First-principles data

compound  space group  case  theory  result
Ba₂InTe₄  P2₁/m  -  optPBE-vdW  electronic density of states near the Fermi level (within about 0.4 eV) 0.087 states/eV per atom
CaNi₅Si₃  Cmcm  -  r2SCAN  unscreened plasma frequency 3.15 eV; v_F,rms 3.47 ×10⁵ m/s; ρλ 18.5 ×10⁻¹⁶ Ω m²; minimum unscreened plasma frequency 2.72 eV; largest principal plasma frequency 3.61 eV; best-axis ρλ 14.5 ×10⁻¹⁶ Ω m²
Mn₂FeNiN  P4/mmm  -  r2SCAN  abs. cross section per particle volume (small sphere in water, 400–700 nm) 13 μm²/μm³; abs. cross section per particle volume (small sphere in water, 700–1350 nm) 6.5 μm²/μm³
AsTeS₂  P1  n-type conduction  HSE06+SOC  (S²σ/τ)_max at T = 300 K 10 ×10¹⁰ W/(m K² s); (S²σ/τ)_max at T = 600 K 23 ×10¹⁰ W/(m K² s); (S²σ/τ)_max at T = 900 K 34 ×10¹⁰ W/(m K² s)